Calculated properties

| crystal | space group | system | theory | remark | result | observed |
|---|---|---|---|---|---|---|
| Ti4Pd3Si4 | Pm | - | DFT (r2SCAN) | - | r.m.s. velocity on the Fermi surface 1.59 10⁵ m/s | - |
| CoGaAlO4 | Imma | - | r2SCAN+U | - | D_calc 5.23 g cm⁻³; formation energy with respect to competing phases 7 meV/atom | - |
| ZrTi2C3 | Immm | - | PET-OMAD-S (machine-learned potential) | without LO-TO splitting | top zone-centre optical mode 661 cm⁻¹ | - |
| KPN2 | I-42d | - | derived from r2SCAN and from AFQMC on cohesion (with the RPA's size correction) | - | AFQMC cohesive energy density 0.338 eV/Å³ | - |
| C40 chromium disilicide | - | - | DFT (r2SCAN) | - | D_calc 5.17 g cm⁻³; formation energy with respect to competing phases 21 meV/atom; cohesive energy Ec 4.52 eV/atom | density = 5 g/cm³ (300 K) |
| Rb2NaTlF6 | Fm-3m | - | hybrid DFT (HSE06) | - | calculated band-gap energy 5.7 eV | - |
| CsRb3Se2 | Pmc21 | - | r2SCAN+rVV10 | - | heat of formation -1.3 eV/atom | - |
| KTh2Se6 | Immm | - | PBEsol, quasi-harmonic to first order | - | direction-averaged linear CTE at 300 K from PBEsol 16.8 ppm/K; average linear thermal expansion coefficient from 300 to 1000 K calculated with PBEsol 17.2 ppm/K; mode-averaged Grüneisen parameter at 300 K calculated with the PBEsol functional 1.22 | - |
| CuAu-ordered GaAlN2 | P-4m2 | +0.5% biaxial strain in the (001) plane | r2SCAN+rVV10 | - | calculated Eg (direct) 3.343 eV | - |
| Li2CrO2 | Immm | - | r2SCAN+rVV10 | - | volume 10 Å3/atom | - |
| BaAu2Al2 | I4/mmm | - | DFT (r2SCAN) | - | D_calc 8.29 g cm⁻³; formation energy with respect to competing phases 24 meV/atom; cohesive energy Ec 3.88 eV/atom; density of states at the Fermi level 0.52 per eV per atom | - |
| YAcF6 | Pmn21 | - | r2SCAN+rVV10 | - | volume 14 Å3/atom | - |
| BaFeO3 | R3m | - | DFT (r2SCAN) | - | heat of formation -2.3 eV/atom | - |
| GaAl2P2Sb | P3m1 | under uniaxial strain of +3% in the [0001] direction | DFT (PBEsol) | without LO-TO splitting | top zone-centre optical mode 395 cm⁻¹ | - |
| Cs4GaNbBr12 | R-3m | - | SevenNet-l3i5 (machine-learned potential) | - | bulk modulus K 7 GPa | - |
| FeRu3 (0001) surface | P63/mmc | film 8.3 angstroms in thickness | RPBE | doubtful | DOS within ~0.2 eV of EF 1.338 states/eV per atom | - |